Computed values

| formula | space group | functional | remark | result |
|---|---|---|---|---|
| Fr2Cd2O3 | C2/m | r2SCAN shifted to the HSE06 gap | - | static index of refraction (electronic only) 2.04; electronic dielectric constant 4.14; refractive index n (λ = 589 nm) 2.29; static electronic birefringence 0.088; refractive-index anisotropy at 589 nm 0.231; direct absorption edge (α = 1 μm⁻¹) 2.04 eV |
| NiRu2IrAl4 | R-3m | r2SCAN | - | R(450 nm) 45 %; R(550 nm) 46 %; R(633 nm) 46 %; R(650 nm) 46 % |
| Ag2Te4O11 | P-1 | r2SCAN | - | mean Bader basin volume V_Bader of Ag 18.3 Å^3; mean Bader basin volume V_Bader of Te 11.8 Å^3; mean Bader basin volume V_Bader of O 12.8 Å^3 |
| USnTe | P4/nmm | r2SCAN+rVV10 | - | bare Drude plasma energy 2.17 eV; minimum unscreened ħω_p over polarizations 1.00 eV; lowest plasmon frequency 15.92 eV; total solar absorptance of an opaque surface 53 %; luminous transmittance T_lum for a 10 nm thin film 43 %; bandwidth of hyperbolic dispersion 0.00 eV |
| KCuPuSe2S | P2_1/m | r2SCAN+rVV10 | - | NN Cu–Se separation 2.45 Å; NN Pu–S separation 2.74 Å; NN K–S separation 3.23 Å |
| SrAu2SnS4 | I222 | r2SCAN with spin–orbit coupling | The undoped crystal's own electrons and holes change the coefficient by 10 μV/K or more up to 10¹⁸ per cm³ at 900 K, and the second set's often at heavier doping and lower temperature too. Those values hang on the gap, and on giving electrons and holes the same relaxation time. r2SCAN usually makes a gap too narrow. HSE06 gives these bands a gap of 1.50 eV | undoped Seebeck coefficient at 600 K in the density-of-states scattering model -466 uV/K; undoped Seebeck coefficient at 900 K in the density-of-states scattering model -271 uV/K |
| YMo6Te8 | R-3 | r2SCAN+rVV10 | - | ħω_p 1.28 eV; rms Fermi velocity ⟨v_F²⟩^(1/2) 1.57 ×10⁵ m/s; ρλ 52.6 ×10⁻¹⁶ Ω m²; min. plasma freq. 1.14 eV; largest intraband plasma frequency 1.53 eV; best-axis ρλ 36.2 ×10⁻¹⁶ Ω m² |
| CmI3 | R-3 | r2SCAN+rVV10 | - | average QTAIM charge on Cm 1.79 e; Bader partial charge averaged over I sites -0.60 e |
| In5P3S3 | Pmm2 | r2SCAN+rVV10 shifted to the HSE06 gap | - | refractive index along the a axis at 589 nm 2.93; refractive index nb at 589 nm 2.99; RI at 589 nm (along c) 2.98 |
| Li11(PO4)4 | P21/m | HSE06 | - | calculated Eg 1.6 eV |
| Cu2Ag2Al | I4/mmm | r2SCAN | - | ρ0λ along c 12.80 10⁻¹⁶ Ω m² |
| SrCd2Cl6 | P-31m | r2SCAN+rVV10 | - | DOS effective mass md* of the conduction band 0.42 mₑ; effective density of states at the conduction band edge at room temperature 6.8e+18 cm^-3; energy separation to the next conduction band 1.05 eV; hole effective mass mh* 3.4 mₑ; mdh* 5.2 mₑ; hole effective density of states (Nv) at room temperature 3e+20 cm^-3 |